Simulation summary

With r²SCAN, we obtain for SrRuO₃ (space group Pnma, orthorhombic) a magnetization M of 0.40 Bohr magnetons per atom. In experiments on it, the saturation moment per atom is 0.32 μB.
With r²SCAN, we obtain for BaMo₂O₄(PO₄)₂ (space group P2₁/c, monoclinic) an average QTAIM atomic volume of Ba of 24.3 Å3, an average QTAIM atomic volume of Mo of 9.0 Å3, an average QTAIM atomic volume of P of 2.8 Å3 and an average QTAIM atomic volume of O of 15.0 Å3.
Calculations on PdP₂ (space group C2/c, monoclinic) with r²SCAN shifted to the HSE06 gap yield a refractive index at 589 nm nearly normal to the bc plane of 3.47, a RI at 589 nm (along b) of 4.46 and a refractive index at 589 nm at 5° to the c axis of 4.87.
With HSE, we obtain for Fe₄(PO₄)₃ (space group C2/c, monoclinic) a calculated smallest direct gap of 0.94 eV.
With r²SCAN+rVV10, we obtain for α-Li₃BO₃ a cohesive energy of 5.26 eV/atom.
With r²SCAN+rVV10 with HSE06 band edges, we obtain for hexagonal MoTe₂(0001) grown on HfS₂(0001) a band offset VBM(film) − VBM(substrate) of 1.10 eV and a band offset CBM(film) − CBM(substrate) of 0.46 eV.
Calculations on KN₃ (space group P4/mmm, tetragonal) with GGA-PBEsol yield a hole effective mass m_h* harmonically averaged over directions of 1.946 m_e, an elastic stiffness constant C11 of 40.24 GPa, an elastic stiffness constant C12 of 5.60 GPa, an elastic stiffness constant C13 of 10.96 GPa and an elastic stiffness constant C33 of 94.09 GPa.
With r²SCAN shifted to the HSE06 gap, we obtain for Zn₄Si₂O₇(OH)₂ (space group Cm, monoclinic) a n(0) of 1.57, an ε_∞ of 2.46, a n(589 nm) of 1.58, a static electronic birefringence of 0.007, a Δn at 589 nm of 0.008 and a V_d of 55.
With DFT-LDA, we obtain for ZnTiGa₂ (space group P4/mmm, tetragonal) (on the lattice of MgTiGa2) a lowest ω_opt(Γ) (< 0 if imaginary) of 130.6 cm⁻¹.
Calculations on Cd₂HgZn₂S₅ (space group R3m, rhombohedral) with HSE yield a ΔE_f of -0.72 eV/atom.
Calculations on BaAg₂GaF₈ (space group P1̄, triclinic) with r²SCAN yield a C44 of 19.3 GPa, a C55 of 15.8 GPa, a C66 of 15.1 GPa, a C14 of 0.6 GPa, a C15 of -8.7 GPa and a C16 of -9.7 GPa.
With r²SCAN, we obtain for Pb₄SnS₃Se₂ (space group Imm2, orthorhombic) (-1% biaxial strain in the (100) plane) a cell parameter a of 4.288 Å, a cell length b of 5.977 Å, a lattice constant c of 21.10 Å, a D_calc of 7.377 g/cm^3, an average distance from each atom to its closest neighbor of 2.966 Å and a shortest Se–neighbor distance in the first coordination shell of 2.989 Å.
Calculations on LiHf₂N₃ (space group P3̄m1, trigonal) with BEEF-vdW yield a lowest ω_opt(Γ) (< 0 if imaginary) of 67.73 cm⁻¹.
Calculations on UNb₂O₇ (space group Cmcm, orthorhombic) with HSE yield a calculated band-gap energy of 1.41 eV.
With r²SCAN, we obtain for HfAu₅ (space group C2/m, monoclinic) an intraband plasma frequency of 5.10 eV, a root-mean-square Fermi velocity of 6.61 ×10⁵ m/s, a resistivity–mean free path product (ρλ) of 13.3 ×10⁻¹⁶ Ω m², a plasma frequency along the direction where it is lowest of 4.60 eV, a maximum plasma energy ħω_p of 5.78 eV and an electrical resistivity times electron mean free path (ρ·λ) for transport along the best axis of 11.0 ×10⁻¹⁶ Ω m².
With r²SCAN, we obtain for a (100) slab of half-Heusler ScPtBi (outermost layer half a plane of Pt, subsurface ScBi) an E_surf of 1.18 J m⁻².
Calculations on La5YSe6 (space group C2/m) with r²SCAN+rVV10 yield a L* value of 61, an a* of 1, a b* value of 23 and a C* of 23.
Calculations on Cu₃VS₄(110) grown on MgSiN₂(010) with r²SCAN+rVV10 with HSE06 band edges yield a band offset VBM(film) − VBM(substrate) of 1.70 eV and a band offset CBM(film) − CBM(substrate) of -1.89 eV.
Calculations on Y₃Ni₂AuIn₃ (space group P6̄2m, hexagonal) with r²SCAN yield an yttrium 4d occupation number per atom of 2.1, a mean energy of the filled yttrium 4d states measured from the Fermi level of -2.03 eV, a nickel 3d occupation number per atom of 8.9, a mean energy of the filled nickel 3d states measured from the Fermi level of -1.54 eV, a gold 5d occupation number per atom of 9.5 and a mean energy of the filled gold 5d states measured from the Fermi level of -5.27 eV.
With r²SCAN+U, we obtain for Ni2MnGeO6 (space group R3) a ΔE_f of -1.59 eV/atom.
Calculations on HfTiMo₂N₂ (space group Pm, monoclinic) (+2.25% shear strain between [001] and [010]) with DFT-LDA yield a density of states N(E) averaged over approximately E_F ± 0.2 eV of 0.438 states/eV per atom, an energy difference ΔE with respect to the unstrained lattice of 3.351 meV/atom and a stress in shear of 3.859 GPa.
Calculations on TiMo₆S₁₄Br₁₂ (space group R3̄m, rhombohedral) with r²SCAN+D4 yield a Wulff-averaged surface energy of 0.19 J m⁻², a proportion of the equilibrium particle surface occupied by the dominant facet type of 46 %, a flatness of the Wulff construction of 1.83, an elongation of the Wulff shape of 1 and a formation energy of a 5 nm nanoparticle of -0.748 eV/atom.
With r²SCAN, we obtain for Sr3In3Sn2 (space group Cmcm) a real part ε_1 of the complex permittivity for 633 nm light of 5.9 and an optical dielectric constant (imaginary part, 633 nm) of 26.
With r²SCAN+rVV10 with HSE06 band edges, we obtain for NaCl(100) grown on AgAuF₄(100) a band offset VBM(film) − VBM(substrate) of -0.235 eV and a band offset CBM(film) − CBM(substrate) of 4.15 eV.